First-principles data

Formula & Symmetry & Functional & Quadrupole coupling size (La) [MHz] & Highest NQR line (La) [MHz] \\
\hline
CaLa$_{2}$Au$_{6}$ & P6/mmm, #191 & r2SCAN meta-GGA & 15.4 & 3.29 \\